{"compound": "alpha-calcium dihydride", "method": "PBE", "volume of the unit cell [Å³]": 142.6, "number of formula units Z": 4}
{"compound": "Cu3S2", "space_group": "#155", "method": "LDA", "conventional cell volume (hexagonal axes, Z = 3) [Å³]": 211.7}
{"compound": "CuAl2PSe2", "space_group": "I-4m2", "method": "PET-MAD-S 1.6 (machine-learned potential)", "unit cell volume [Å³]": 254.7, "number of atoms in the cell": 12}
{"compound": "Sr2IrPt", "space_group": "#160", "method": "PBEsol", "unit-cell volume (hexagonal axes, Z = 3) [Å³]": 393.6}
{"compound": "V4C2InSn", "space_group": "#187", "method": "r2SCAN", "unit-cell volume (Z = 1) [Å³]": 106.3, "volume per atom [Å³]": 13.29}
{"compound": "YPt2Zn", "space_group": "#123", "method": "AM05", "unit cell volume [Å³]": 67.47, "number of formula units Z": 1}
{"compound": "Cs2RbAlCl6", "space_group": "#225", "method": "r2SCAN+rVV10", "unit cell volume [Å³]": 1236, "number of atoms in the cell": 40}
{"compound": "InGa2As3", "space_group": "C2221", "method": "GFN1-xTB (tight binding)", "unit-cell volume [Å³]": 580.5, "number of atoms in the cell": 24}
{"compound": "TiAgAuIn", "space_group": "#119", "method": "r2SCAN", "unit cell volume [Å³]": 144.5, "number of formula units Z": 2}
{"compound": "BaSrPb2O6", "space_group": "#123", "method": "r2SCAN", "volume of the conventional unit cell [Å³]": 155.5, "number of formula units Z": 1}
{"compound": "TiNb2Al9", "space_group": "#69", "method": "HSE06", "volume of the unit cell [Å³]": 754.4, "number of atoms in the cell": 48}
{"compound": "TiWZn4", "space_group": "#123", "method": "HSE06", "cell volume V (6 atoms) [Å³]": 89.09}